First-principles data

In6MgCa [Fm-3m, no. 225] / PBEsol / magnetic moment 0.00 μB/atom
B3 beryllium sulphide / PBE / computed band gap 3.15 eV [experiment: band gap 5.5 eV]
SnNiO2Cl2 [Pmm2, no. 25], two-dimensional structure, 1 layer / LDA / cleavage energy 0.32 J/m2
MnLi2P2 [P-3m1, no. 164] / r2SCAN / root-mean-square Fermi velocity 3.90 10⁵ m/s / excess of the majority spin's squared plasma frequency over the minority's 3.8 eV²